First-principles data

Calculations on orthorhombic MgNi₁₁O₁₆ [C222] with r2SCAN meta-GGA (remark: another spin order may be lower) yield a magnetic moment of 14.03 μB per formula unit.
Calculations on monoclinic Na₅Sm₂NbO₈ [P2/m] with HSE06 hybrid DFT (remark: 4f moments left out) yield a magnetic moment of 0.00 μB per formula unit.